Simulation summary

We ran r2SCAN meta-GGA on the cesium mercury fluoride Cs2HgF4 in I4/mmm, no. 139 and found that its Cs 5p electron count per atom (filled states) is 5.9, its band center ε_5p − E_VBM of occupied Cs states is -6.34 eV, its Hg 5d electron count per atom (filled states) is 9.9, its band center ε_5d − E_VBM of occupied Hg states is -4.21 eV, its F 2p electron count per atom (filled states) is 5.8 and its band center ε_2p − E_VBM of occupied F states is -2.32 eV.